Simulation summary

When TlCu2MnTe4 (I-42m) is calculated with r²SCAN+rVV10, the Mn spin moment magnitude (with SOC) is 4.15 Bohr magnetons and the net spin moment with SOC is 4.06 μB per formula unit.
We ran r²SCAN+rVV10 on MnNbTe5 (P21/m, monoclinic) and found that its Mn spin moment magnitude (with SOC) is 3.89 Bohr magnetons and its net spin moment with SOC is 3.85 μB per formula unit.
When Br6CsNpRb (P-31c, trigonal) is calculated with r²SCAN+rVV10, the Np spin moment magnitude (with SOC) is 2.82 Bohr magnetons and the net spin moment with SOC is 2.88 μB per formula unit.
When F8HgLi2Tl (I-4m2, tetragonal) is calculated with r²SCAN, the Hg spin moment magnitude (with SOC) is 0.33 Bohr magnetons.
When GdCuSnSe2S (Cmcm) is calculated with r²SCAN, the Gd spin moment magnitude (with SOC) is 6.94 Bohr magnetons.
We ran r²SCAN on As2HfScTi2 (I4mm, tetragonal) and found that its Ti spin moment magnitude (with SOC) is 0.53 Bohr magnetons.
When Cr3Pt (Pm-3n, cubic) is calculated with r²SCAN, the Cr spin moment magnitude (with SOC) is 2.63 Bohr magnetons.
When NaNp2Rb3Se6 (C2/m, monoclinic) is calculated with r²SCAN+rVV10, the Np spin moment magnitude (with SOC) is 2.89 Bohr magnetons.
When F6NpRb3 (C2, monoclinic) is calculated with r²SCAN, the Np spin moment magnitude (with SOC) is 3.27 Bohr magnetons and the net spin moment with SOC is 3.88 μB per formula unit.
When Br8KPb2U (P2/m, monoclinic) is calculated with r²SCAN+U, the U spin moment magnitude (with SOC) is 2.67 Bohr magnetons and the net spin moment with SOC is 2.89 μB per formula unit.
We ran r²SCAN+U on O5PuSr2 (C2/c, monoclinic) and found that its Pu spin moment magnitude (with SOC) is 1.80 Bohr magnetons.
When FeN2W (P63/mmc, hexagonal) is calculated with r²SCAN, the Fe spin moment magnitude (with SOC) is 3.36 Bohr magnetons.
We ran r²SCAN+rVV10 on MnRa3S6Th (R-3c, rhombohedral) and found that its Mn spin moment magnitude (with SOC) is 4.36 Bohr magnetons.
When MnS2Sb (R-3m, rhombohedral) is calculated with r²SCAN, the Mn spin moment magnitude (with SOC) is 3.77 Bohr magnetons and the net spin moment with SOC is 4.04 μB per formula unit.
When AuCoNa4O5 (Cmcm, orthorhombic) is calculated with r²SCAN+U, the Co spin moment magnitude (with SOC) is 2.74 Bohr magnetons.
When EuPt4In (F-43m) is calculated with r²SCAN, the Eu spin moment magnitude (with SOC) is 6.61 Bohr magnetons and the net spin moment with SOC is 6.53 μB per formula unit.
When Cm3PS2 (Immm) is calculated with r²SCAN, the abs(ms) on Cm (SOC) is 6.53 Bohr magnetons.
We ran r²SCAN on Fe2HfTi3 (P4/mmm, tetragonal) and found that its Fe spin moment magnitude (with SOC) is 1.54 Bohr magnetons and its net spin moment with SOC is 0.32 μB per formula unit.
When Cs4CaNp3O12 (Im-3m) is calculated with r²SCAN+U, the Np spin moment magnitude (with SOC) is 0.92 Bohr magnetons.
We ran r²SCAN+rVV10 on AgCl6CsOs (C2, monoclinic) and found that its Os spin moment magnitude (with SOC) is 1.06 Bohr magnetons.
We ran r²SCAN+rVV10 on Cs3La3Te8U (R-3m, rhombohedral) and found that its U spin moment magnitude (with SOC) is 2.02 Bohr magnetons and its net spin moment with SOC is 1.91 μB per formula unit.
We ran r²SCAN+U+rVV10 on Cl6K2TiTl (P-1, triclinic) and found that its Ti spin moment magnitude (with SOC) is 0.83 Bohr magnetons and its net spin moment with SOC is 1.00 μB per formula unit.
We ran r²SCAN+U on Cs4F10Np (I4/m, tetragonal) and found that its Np spin moment magnitude (with SOC) is 0.89 Bohr magnetons and its net spin moment with SOC is 0.90 μB per formula unit.
When Al2CoIr (P4/mmm, tetragonal) is calculated with r²SCAN, the Co spin moment magnitude (with SOC) is 0.62 Bohr magnetons.